| Compound | Space group | Functional | Result |
|---|---|---|---|
| Rh₃ZrGe₂ | Pmc2₁ | r2SCAN | volume of the conventional unit cell 187.1 Å³; number of atoms in the cell 12 |
| monoclinic ScOF | P2₁/c | r2SCAN | unit cell volume (Z = 4) 137.2 Å³ |